Task: estimate the r2SCAN result for Dy1 K1 O8 S2 in P-3m1.
Answer: cell volume (12 atoms) 193.2 Å³

Q: What does r2SCAN give for the Pt-Ag-Zn compound Pt2AgZn in P4/mmm?
A: The cell volume V is 60.64 Å³, the number of atoms in the cell is 4 and the volume per atom is 15.16 Å³.